Simulation summary

r2SCAN with HSE06 band edges predicts that hydrogen in an interstitial position in hexagonal SnCuEr₃S₇ [P6₃] (remark: 4f levels left out) has a transition level above valence band (+1/-1) of 1.84 eV and a transition level below conduction band (+1/-1) of 0.65 eV.
DD-RSH-CAM predicts that a fluorine dopant on a sulfur site in tetragonal germanium disulphide [P4₂/nmc] has a transition level above valence band (+1/0) of 1.18 eV, a transition level below conduction band (+1/0) of 1.62 eV, a transition level above valence band (0/-1) of 1.75 eV and a transition level below conduction band (0/-1) of 1.05 eV.